DFT results

C18H28Br2 [#2]; r2SCAN+rVV10; single-crystal elastic constant C45 2.3 GPa; single-crystal elastic constant C46 -0.3 GPa; single-crystal elastic constant C56 2.9 GPa
CHf3Ni [#63]; PET-MAD-S 1.6 (machine-learned potential); volume per atom 16 Å3/atom
AlCsSe2 [#40]; r2SCAN+D3(BJ)-ATM; lowest zone-center optical phonon frequency (negative if imaginary) 24.43 cm-1; average high-frequency dielectric constant 3.405; polarization-averaged long-wavelength refractive index 1.845
N3NbSr2 [#36]; DFT-r2SCAN; electron effective mass along b 0.97 m₀; conduction-band effective mass along c 1.0 m₀; effective electron mass in the a direction 1.2 m₀